Computed values

According to r2SCAN, orthorhombic HfZn₃ (Cmcm, #63) has an E above hull of 5 meV/atom, a cohesive energy of 2.93 eV/atom, an electronic density of states at the Fermi level N(EF) of 0.34 per eV per atom, a γ_band of 3.20 mJ/(mol K²), a crystal density of 9.91 g/cc and a formation energy E_f calculated with spin–orbit coupling (SOC) of -0.236 eV/atom.
At the r2SCAN level, tetragonal Au₇InGe₂ (I4/mmm, #139) shows an E above hull of 86 meV/atom, a cohesive energy of 3.38 eV/atom, an electronic density of states at the Fermi level N(EF) of 0.35 per eV per atom, a γ_band of 8.4 mJ/(mol K²), a crystal density of 14.32 g/cc and a formation energy E_f calculated with spin–orbit coupling (SOC) of 0.032 eV/atom.